compound & space group & functional & magnetic moment per formula unit [μB] \\
\hline
CsRbTa$_2$O$_6$ & C2/m & r2SCAN & 0.00 \\